Calculated properties

| formula | functional | remark | result |
|---|---|---|---|
| Ga₂AsP(001) (P-4m2) [zincblende (100)] on AlP(100) (F-43m), coincidence cell 2 | DFT-HSE06 | not checked against measurements | valence offset (film less substrate) 0.94 eV; conduction offset (film less substrate) 0.44 eV |
| LaInO₃(001) (Pnma) on PtAs₂(110) (Pa-3) | r2SCAN+rVV10 with HSE06 band edges | - | valence offset (film less substrate) -1.85 eV |